First-principles data

r²SCAN predicts that tetragonal calcium nickel gallium phosphide Ca₂Ni₄GaP₃ [P-4m2] has a shear modulus of 58.9 GPa, a Young's modulus of 153 GPa, a lateral contraction ratio ν of 0.30, a ρ of 5.45 g/cm3, a K of 125 GPa and a universal anisotropy factor AU of 0.35.
PBEsol predicts that LaIrGaN [P4/nmm] (on the lattice of LaPtGaN) has a basal-plane resistivity due to electron-phonon scattering at 300 K of 44.37 μΩ·cm, a phonon-induced electrical resistivity in the c direction at 300 K of 152.8 μΩ·cm, an EPC constant λ of 0.694 and an electronic MFP λe (T = 300 K) of 3.664 nm.
r²SCAN with HSE06 band edges predicts that substitutional Sn on the Bi site (Sn_Bi) in half-Heusler HoPdBi (at the chemical potential limit most favorable to the defect) (remark: Its formation energy is below zero at every Fermi level, so either the crystal takes up this defect in bulk, or a competing phase that would limit it isn't listed) has a charge-state 0 formation energy (EF at the VB maximum) of -0.29 eV and a charge-state -1 formation energy (EF at the VB maximum) of -0.28 eV.
r²SCAN predicts that the hexagonal zirconium tantalum gallium carbide ZrTa₂GaC₂ (0001) surface [P6₃/mmc] has a surface energy σ of 2.53 J/m^2.
r²SCAN+rVV10 gives tetragonal Ba-Pd-Sn-Bi compound Ba₂Pd₄SnBi₃ [P-4m2] a mean Bader charge on barium atoms of 1.28 e, a mean Bader charge on palladium atoms of -0.66 e, a mean Bader charge on tin atoms of 0.16 e and a mean Bader charge on bismuth atoms of -0.03 e.
HSE06 gives monoclinic Rb₆H₅I [C2/m] a calculated energy band gap of 4.48 eV.
r²SCAN gives tetragonal strontium beryllium nitride SrBe₂N₂ [I4/mcm] an average on-site force constant of Sr of 120 N/m, an average on-site force constant of Be of 281 N/m and an average on-site force constant of N of 284 N/m.
r²SCAN+rVV10 with HSE06 band edges gives PbS(100) grown on SrS(100) a valence band offset Ev(film) − Ev(substrate) of 1.74 eV and a conduction band offset Ec(film) − Ec(substrate) of -1.23 eV.
r²SCAN predicts that monoclinic Y-Ag-Au compound YAgAu₆ [C2/m] has a mean Bader basin volume V_Bader of Y of 13.4 Å3, a mean Bader basin volume V_Bader of Ag of 15.8 Å3 and a mean Bader basin volume V_Bader of Au of 20.0 Å3.
r²SCAN gives the hexagonal vanadium germanide V₅Ge₃ (0001) surface [P6₃/mcm] (terminated by half a plane of V, with V₃Ge₃ beneath) an atom-projected moment m of the V atoms closest to the surface of 1.86 μB.
PET-MAD-S 1.6+D3(BJ) (machine-learned potential) gives HgZn3S3Te [R3m] (+0.8% uniaxial strain along [1-100]) a cell volume per atom of 22.6 Å^3/atom.
HSE06 gives trigonal Ga₂Al₂P₃Sb [P3m1] an average electron effective mass of 0.17 m0.
HSE06 gives monoclinic HgPbZnCdS₄ [Cm] an average electron effective mass of 0.38 m0.
r²SCAN gives RhTi2Se4 [C2/m] a ρλ along the worst axis of 27.3 ×10⁻¹⁶ Ω m².
r²SCAN gives monoclinic sodium magnesium tin sulfide Na₂MgSn₂S₆ [C2/m] a calculated lowest direct bandgap including spin-orbit interaction of 2.28 eV.
PBEsol predicts that tetragonal B₄P₂AsSb [P-4m2] has a lowest Γ-point phonon frequency excluding acoustic modes (imaginary reported as negative) of 125.8 cm^-1.
HSE06 + SOC predicts that holes in WSe2 [P63mc] has a thermoelectric power (TEP) at 600 K with doping of 1e+18 per cubic centimetre of 619 μV/K, a thermoelectric power (TEP) at 600 K with doping of 1e+19 per cubic centimetre of 421 μV/K, a thermoelectric power (TEP) at 600 K with doping of 1e+20 per cubic centimetre of 231 μV/K and a thermoelectric power (TEP) at 600 K with doping of 1e+21 per cubic centimetre of 66 μV/K.
DD-RSH-CAM predicts that substitutional Li on the Be site (Li_Be) in alpha-beryllia (remark: further charges may be stable) has a charge-state transition level (0/+) referenced to the VBM of 1.68 eV, a charge-state transition level (0/+) under the CBM of 10.03 eV, a charge-state transition level (-/0) referenced to the VBM of 2.42 eV and a charge-state transition level (-/0) under the CBM of 9.29 eV.
a hydrogen-like model (on r²SCAN's band mass) gives Zn on Al's site in Ga3AlP4 [P-43m] (remark: a hydrogen-like estimate) an acceptor energy level EA measured from the top of the valence band of 0.08 eV and a deepest defect transition level, from the nearer of the VBM and CBM of 0.08 eV.
r²SCAN+rVV10 shifted to the HSE06 gap gives orthorhombic cesium copper uranium selenide CsCuUSe₃ [Cmcm] a refractive index na at 589 nm of 2.69, a refractive index along the b axis at 589 nm of 2.30 and a nc(589 nm) of 2.90.
r²SCAN+rVV10 gives triclinic C₉H₁₄N₃O₁₀S₃Tb [P-1] (remark: 4f levels left out) a convex hull distance ΔE_hull of 143 meV per atom and a ρ of 2.38 g/cm3.
r²SCAN gives orthorhombic Pt-Cu-Ga compound Pt₁₄CuGa [Amm2] a density of electronic states at εF of 1.29 per eV per atom.
r²SCAN predicts that SrH4O2BrCl [Cm] has a Debye temperature from elastic constants of 177.0 K.
r²SCAN+U gives rhombohedral calcium nickel palladium oxide CaNiPd₃O₈ [R-3m] (for T = 600 K) an a-axis lattice thermal conductivity of a single 100 nm grain of 8.4 W m⁻¹ K⁻¹, an intragranular κ_lat along the b axis (grain size 100 nm) of 8.4 W m⁻¹ K⁻¹ and a lattice thermal conductivity along the c axis within a single 100 nm grain of 1.6 W m⁻¹ K⁻¹.
HSE12 gives the (100) surface of Ba2HgAsBi [Cmc21] (9.5 Å film) a calculated direct gap Eg,dir of 0.793 eV.
r²SCAN predicts that orthorhombic ytterbium platinum silicide YbPtSi [Pnma] has a stiffness matrix element C44 of 72.1 GPa, a stiffness matrix element C55 of 46.6 GPa and a stiffness matrix element C66 of 41.0 GPa.
r²SCAN+rVV10 gives trigonal chromium telluride Cr₉Te [P-3m1] an E_form of 0.02 eV/atom.
r²SCAN predicts that monoclinic cesium strontium plutonium oxide Cs₃Sr₂PuO₆ [C2/m] has an effective hole mass parallel to b of 9.7 m0, a hole effective mass mh* at 6° from [001] of 15 m0 and a hole effective mass at 6° from the normal to the bc plane of 31 m0.
r²SCAN+rVV10 predicts that monoclinic Ba₆As₃P [P2₁/c] has a dNN(Ba–P) of 3.10 Å and a dNN(Ba–As) of 3.17 Å.
r²SCAN predicts that Hf4PtPd [P4/mmm] (-0.75% biaxial strain in the (001) plane) has an out-of-plane strain ε⊥ for the (001) orientation of 1.091 %.
r²SCAN predicts that hexagonal scandium gallium oxide ScGaO₃ [P6₃cm] has a position of the strongest Raman peak of 247 cm^-1, a strongest Raman peak area as % of total spectral area of 13, a Raman scattering efficiency of the most intense mode of 33 ×10⁻⁹ per cm per sr, a combined scattering efficiency of all Raman-active modes of 250 ×10⁻⁹ per cm per sr and an isotropic average of the electronic dielectric tensor of 4.17.
r²SCAN+rVV10 predicts that a-TiO₂-HfO₂-WO₃-Ta₂O₅ (molar ratio 47.1:32.5:15.7:4.7) (remark: a learned potential made the glass; this method failed its lab check; its conductivities tend to be low) has a vibrational thermal conductivity at 600 K in the Allen–Feldman model of 0.959 W m⁻¹ K⁻¹.